orthorhombic B₁₄NaSc (Imma, orthorhombic)
functional: r2SCAN shifted to the HSE06 gap
theoretical E_onset − E_g: 1.09 eV
photon energy hν at the 10 per micron onset of direct absorption: 2.37 eV
absorption coefficient at 589 nm from direct transitions: 0.27 per μm
ideal solar cell efficiency for a 0.5 μm thick absorber with direct absorption only: 9.7 %

monoclinic PdSr₄Zn (C2/c, monoclinic)
functional: DFT (r2SCAN)
atomic volume: 37 Å^3/atom